Compound, Space group, Case, Functional, Result
InGe3Te, R-3m, carriers: both, "HSE06 with spin-orbit coupling where it matters, over all directions", average electron effective mass 0.10 m_e
V8Cr2Ir(40-3) slab, C2/m, "outermost layer V8Cr2Ir, subsurface V8Cr2Ir", r²SCAN, E_surf 3.0 J/m^2